Calculated properties

| Formula | Space group | Theory | Cell volume V [Å³] | Number of formula units Z | Volume per atom [Å³] |
|---|---|---|---|---|---|
| Hf2HgNi2 | Cmmm | r²SCAN | 169.4 | 2 | 16.94 |